DFT results

## MgCoGa₂ (P2₁/c)
r2SCAN meta-GGA results
unit cell volume: 237.9 Å³
number of formula units Z: 4

## SrZnNiO₃ (Pmmm)
r²SCAN+U results
unit cell volume: 142.9 Å³
number of formula units Z: 2

## Y₄Co₂Pd (C2/m)
HISS results
unit cell volume: 301.9 Å³
number of formula units Z: 2

## La₂Te₂HF (P6̄m2)
r2SCAN meta-GGA results
unit cell volume: 142.3 Å³
number of atoms in the cell: 6
volume per atom: 23.72 Å³

## NaIO₄ (P2/c)
r2SCAN meta-GGA results
unit cell volume: 157.0 Å³
number of formula units Z: 2

## ilmenite-type CoTiO₃
r²SCAN+D3 results
unit cell volume (hexagonal axes, Z = 6): 303.0 Å³

## In₃AlN₄ (Pm)
GFN1-xTB (tight binding) results
unit cell volume (8 atoms): 128.4 Å³

## InSCl (Pmmn)
r2SCAN meta-GGA results
unit cell volume (6 atoms): 150.6 Å³
volume per atom: 25.10 Å³

## Ta3Nb2Ge (Cmmm)
GGA-PBEsol results
unit cell volume (12 atoms): 204.9 Å³
volume per atom: 17.07 Å³

## Sc₃InO₆ (R3)
r²SCAN+rVV10 results
unit cell volume (hexagonal axes, 30 atoms): 356.1 Å³
volume per atom: 11.87 Å³

## TiMoSi (P4/nmm)
PET-OMat-S (machine-learned potential) results
unit cell volume: 93.72 Å³
number of formula units Z: 2

## MnRh₂ZnSb (P3m1)
r2SCAN meta-GGA results
unit cell volume (10 atoms): 166.3 Å³
volume per atom: 16.63 Å³

## Y2ZrP3 (I4/mmm)
PET-OMat-S (machine-learned potential) results
unit cell volume (12 atoms): 253.4 Å³
volume per atom: 21.12 Å³

## Ti₃Nb₂Mo (P2₁/m)
r2SCAN meta-GGA results
unit cell volume (12 atoms): 204.0 Å³

## PbCd₃S₄ (Cm)
PET-OMAD-S (machine-learned potential) results
unit cell volume (Z = 2): 404.0 Å³
volume per atom: 25.25 Å³

## CaGe₃Te₄ (Pm)
GGA-PBEsol results
unit cell volume: 216.5 Å³
number of formula units Z: 1